Simulation summary

crystal  space group  functional  remark  magnetic moment per formula unit [μB]
Bi2Ge2S5  P-3m1  optB86b-vdW  -  0.00
H2MgMn2Na2P2  I4/mmm  r²SCAN  -  0.00
rhombohedral NiF3  R-3c  WC  -  1.01
HfLi2O6Te  R3  r²SCAN  -  0.00
Fe3VZr2  R-3m  LDA  doubtful: it relaxed to a cell whose proportions differ from the given one's by over 8%  0.75
Ca2Fe2MnO8  C2  r²SCAN  -  0.00
Cu8Lu7NiPt16  I4/mmm  r²SCAN  -  0.00
CuLa  Pm-3m  r²SCAN  -  0.00
NiO3Tc  R3c  r²SCAN+U  -  0.00
InSiTe3  R-3  HSE06+D3  -  0.00
CsZnCoTe3  C2221  r²SCAN+rVV10  -  0.00
GaNi2Tb6  Immm  r²SCAN  4f moments left out  0.00
LiIrH8  I-4  r²SCAN+D4  -  0.00
Bi2Ca7S10  P-1  r²SCAN  -  0.00
BW6  Amm2  r²SCAN  -  0.00
In(OH)2F·H2O  P-1  r²SCAN+rVV10  -  0.00
BFe2Mn  I-4  HSE  -  8.84
Al3CoLu2  P6_3/mmc  r²SCAN  -  0.00
Ag3Ga20KS32  I-42m  HSE  -  0.00
AuLa  Pnma  GGA-PBE  -  0.00
Be6F30K8Li6Si  Pm-3  r²SCAN+rVV10  -  0.00
Sn2GeBr6  C2/m  r²SCAN+rVV10  -  0.00
NbO87Ta15TeW16  R3m  r²SCAN+rVV10  -  0.00
MgZr8  C2/m  r²SCAN  -  0.00